Computed values

According to r2SCAN meta-GGA, Pd2Al in No. 139 has a unit cell volume of 86.01 Å³ and a number of atoms in the cell of 6.

At the DFT (PBEsol) level, Ti3NiCu8 in P-3m1 shows a unit cell volume (Z = 1) of 148.8 Å³ and a volume per atom of 12.40 Å³.